DFT results

According to r2SCAN meta-GGA, BaIrP (P213) has an unscreened Drude plasma energy of 2.38 eV, a lowest volume plasmon energy Ep of 12.73 eV, a solar absorptance at zero transmittance of 55 %, a visible light transmittance of a 10 nm film of 27 % and an average imaginary part of the interband relative permittivity (800–2500 nm) of 18.

At the mBEEF level, orthorhombic HfCoAs (Pnma, orthorhombic) shows a density of states N(E) averaged over approximately EF ± 0.4 eV of 0.394 states/eV per atom.

According to r²SCAN+U, orthorhombic Ni2PdO4 (Cmmm, orthorhombic) has an energy above the hull (EAH) of 13 meV atom⁻¹ and a ρ of 6.40 g/cm3.

According to r²SCAN+rVV10, a hafnium(0001) coating on indium tantalate (010) has an interfacial distance of 1.22 Å.

At the r²SCAN+U+rVV10 level, trigonal iron trichloride (P312, trigonal) shows an electron mass m* in the basal (ab) plane of 7.8 mₑ.

According to SevenNet-l3i5 (machine-learned potential), tetragonal NbSnAs (P4/nmm, tetragonal) has a second-order elastic constant C44 of 15.39 GPa and a Voigt-Reuss-Hill Poisson ratio ν_VRH of 0.377.

At the r2SCAN meta-GGA level, monoclinic LiGaSeS (Cc, monoclinic) shows a bulk modulus K of 44 GPa.

At the r²SCAN+rVV10 level, C6H15N3O9 (P21) shows an average C Bader charge of 0.85 e, an average H Bader charge of 0.36 e, an average O Bader charge of -1.02 e and an average N Bader charge of -0.47 e.

According to r2SCAN meta-GGA, monoclinic Mg4Pd2Sn3 (C2/m, monoclinic) has an average Mg Bader charge of 1.53 e, an average Pd Bader charge of -1.63 e and an average Sn Bader charge of -0.95 e.

At the r2SCAN meta-GGA level, Ba3InZr2O9 (P-3m1) shows a C11 of 237 GPa, a C12 of 86.9 GPa, a C13 of 95.7 GPa, a C33 of 232 GPa, a C44 of 81.6 GPa and a C14 of -10.2 GPa.

At the r²SCAN+rVV10 level, a nickel(001) coating on yttrium fluoride (010) (remark: this method failed a lab check: a work of adhesion's change between two substrates) shows a work of separation W_sep of 0.62 J/m², a metal–substrate work of adhesion Wa (not exceeding 2σ_metal) of 0.62 J/m² and an equilibrium wetting angle θeq of 142 degrees.

According to r2SCAN meta-GGA, rhombohedral Sc4SiBiTe2 (R-3m, rhombohedral) has a theoretical energy gap of 0.0 eV.